First-principles data

r²SCAN+rVV10 predicts that Ag2InAlTe4 [I-4] has a unit cell volume of 509.0 Å³ and a number of formula units Z of 2.

MS0 gives IrGe2 [Fm-3m] a conventional cell volume (Z = 4) of 204.3 Å³ and a volume per atom of 17.03 Å³.

r²SCAN predicts that Mn2Ga6P [P4/mmm] has a unit cell volume of 190.6 Å³, a number of atoms in the cell of 9 and a volume per atom of 21.18 Å³.

PET-OMat-S (machine-learned potential) predicts that BiP6 [C2/m] has a unit cell volume (14 atoms) of 279.2 Å³ and a volume per atom of 19.94 Å³.